Calculated properties

the study of a defect (r2SCAN, against HSE06's band edges) gives a nickel interstitial defect (Ni(i)) in iridium pernitride (P21/c, monoclinic) a midgap interstitial formation energy E_form relative to the elemental phase of 6.27 eV.